Ca-Mg-Cu compound Ca₂MgCu₃ [#166] by DFT (r2SCAN) -> ε′(633 nm) -13, optical dielectric constant (imaginary part, 633 nm) 5.4